First-principles data

Crystal	Symmetry	System	Theory	Result
InGeF₃	Cm, monoclinic	-	r2SCAN+rVV10	average electron effective mass 0.94 mₑ
rock-salt lithium iodide (100)/cubic Mg₃NF₃(100) interface, coincidence cell 2	-	-	r2SCAN+rVV10	work of separation (WoS) 0.353 J/m2; shortest nearest-neighbour distance across the interface 2.02 Å; potential step due to the interface dipole 1.06 eV
Cd7ZnTe8	F-43m	(210) surface, ending in 2 Te (out of 3 Te) over Cd3Zn, from the bulk band edges	HSE06 hybrid DFT	surface electron affinity (EA) 4.49 eV
CeAgPb	P6₃mc, hexagonal	-	r2SCAN meta-GGA	nearest-neighbour bond length d(Ag–Pb) 2.90 Å; nearest-neighbour bond length d(Ce–Ag) 3.20 Å